DFT results

DFT (r2SCAN) predicts that Fe2 H6 N2 Se3 (R32, No. 155) has a volume of the conventional unit cell (hexagonal axes) of 657.9 Å³ and a number of formula units Z of 3.

DFT (r2SCAN) gives Rh1 Ti5 (P4/mmm, No. 123) a volume of the conventional unit cell (6 atoms) of 98.52 Å³ and a volume per atom of 16.42 Å³.